First-principles data

1. I2 Pd1 Po1 [P21/m]: r2SCAN+rVV10 mean Bader charge (Pd) -0.12 e, mean Bader charge (Po) 0.66 e, mean Bader charge (I) -0.27 e
2. Cs3 S6 Sm1 U2 [C2/m]: r2SCAN+rVV10 energy above hull 0.0 meV/atom, density 5.58 g/cm³, net moment without 4f moments 6 μB per formula unit, formation energy with spin-orbit coupling -1.874 eV/atom
3. amorphous Mg0.7Be0.3O on a GaN substrate: r2SCAN with hybrid band edges (remark: a learned potential made the glass) hole barrier 1.54 eV
4. Cu2Au2Ga [Cmc21]: r²SCAN electrons per atom (filled shells, Cu 3d) 9.8, band centre from the Fermi level (filled shells, Cu 3d) -2.88 eV, electrons per atom (filled shells, Au 5d) 9.7, band centre from the Fermi level (filled shells, Au 5d) -5.07 eV, electrons per atom (filled shells, Ga 4s) 1.4, band centre from the Fermi level (filled shells, Ga 4s) -6.85 eV
5. film of TaN(10-11) (P-6m2) on monoclinic PbTi3O7(100): r2SCAN+rVV10 shortest distance across 1.87 Å, interface dipole 1.00 eV
6. scheelite-type HfGeO4, aluminum atom occupying a germanium lattice site (Al(Ge)): HSE06 zero phonon line (electron capture at charge 0) 5.42 eV, relaxation energy (electron capture at charge 0) 1.39 eV, mean phonon energy (electron capture at charge 0) 55 meV, lower bound on the Huang Rhys factor (electron capture at charge 0) 25.1, classical barrier to nonradiative capture (electron capture at charge 0) 2.91 eV, emission peak if radiative (electron capture at charge 0) 4.03 eV
7. Ge1 S3 Si1 [P21/c], vanadium atom occupying a germanium lattice site: r2SCAN+rVV10 with HSE06 band edges (remark: further charges may be stable) emission width at 300 K (electron capture at charge +1) 0.40 eV
8. Co1 Ir2 Rh5 [I4/mmm]: r²SCAN bulk modulus 286 GPa
9. Pb1 S8 Zr4 [R-3m], neutral vacant sulfur site (Va(S)): r2SCAN+rVV10 change of the net moment by a vacancy 0.00 μB
10. D03 Fe3Al(110) contact on cubic GaN(110): r2SCAN+rVV10 with HSE06 band edges (remark: this method failed a lab check: a barrier's change between two metals on one substrate) electron barrier 1.03 eV, hole barrier 1.98 eV
11. C26H28CoF2N4O10 [P-1]: r2SCAN+rVV10 Curie Weiss temperature -0.12 K
12. Mg1 N4 Ta1 Zr2 [P2/m]: r²SCAN field gradient Vzz (Mg) 0.14 ×10²¹ V/m², field gradient's asymmetry (Mg) 0.90, quadrupole coupling size (Mg) 0.683 MHz, highest NQR line (Mg) 0.184 MHz, field gradient Vzz (Ta) -6.95 ×10²¹ V/m², field gradient's asymmetry (Ta) 0.07
13. Ca1 O4 Pd2 [I41/a]: HSE06 sizes of the largest moments within atomic spheres (Pd) 0.50 μB, sizes of the largest moments within atomic spheres (O) 0.20 μB
14. Be1 Hg3 Te4 [I-42m]: r2SCAN+rVV10 binding energy of a hydrogen-like donor 1.7 meV, orbital radius of a hydrogen-like donor 226.8 Å, static permittivity that screens a point charge 19.2
15. Ga2 S1 Te2 [Imm2], p-type transport: HSE06 + SOC highest power factor over relaxation time (with a coefficient of at least 100 microvolt per K, 300 K) 7.5 ×10¹⁰ W/(m K² s)
16. Bi1 Cu1 S2 [Pnma]: r2SCAN+rVV10 bulk modulus 61 GPa
17. Al1 Mg6 O8 [Fm-3m]: r²SCAN permittivity at 633 nm (ε1) 0.88, permittivity at 633 nm (ε2) 0.49
18. Y6PtSe3S2 [C2/m]: HSE06 computed band gap 0.00 eV
19. Sr5SeS4 [C2/m], S vacancy, site 4i at 0.4 0 0.1: r2SCAN+rVV10 with HSE06 band edges (remark: further charges may be stable) zero phonon line (electron capture at charge +2) 1.81 eV, relaxation energy (electron capture at charge +2) 0.50 eV, mean phonon energy (electron capture at charge +2) 22 meV, lower bound on the Huang Rhys factor (electron capture at charge +2) 22.7, classical barrier to nonradiative capture (electron capture at charge +2) 0.86 eV, emission peak if radiative (electron capture at charge +2) 1.31 eV
20. Zn3GaAlSe6 [R3], N on Se's site, site 9b at 0.0 0.34 0.13: r2SCAN with HSE06 band edges (remark: further charges may be stable) zero phonon line (electron capture at charge 0) 2.08 eV, relaxation energy (electron capture at charge 0) 0.49 eV, mean phonon energy (electron capture at charge 0) 23 meV, lower bound on the Huang Rhys factor (electron capture at charge 0) 21.6, classical barrier to nonradiative capture (electron capture at charge 0) 1.29 eV, emission peak if radiative (electron capture at charge 0) 1.59 eV
21. Nb1 P2 Se6 [P1]: r2SCAN+rVV10 bulk over shear modulus 1.40, longitudinal sound speed 2.96 km/s, transverse sound speed 1.79 km/s, mean sound speed 1.98 km/s, Debye temperature 199 K, minimum lattice thermal conductivity 0.42 W/(m K)
22. F2 Fe2 O1 Se2 Sr2 [I4/mmm], (101) slab, top layer FeO, then Sr, from the bulk band edges: r²SCAN surface ionization energy 3.16 eV
23. P63/mmc SrAgP(0001) on Fm-3m Xe(111): r2SCAN+rVV10 with HSE06 band edges valence offset (film less substrate) 6.95 eV
24. Ag1 Al2 Ba1 [Cmcm]: r²SCAN elastic constant (C44) 15.8 GPa, elastic constant (C55) 38.0 GPa, elastic constant (C66) 15.8 GPa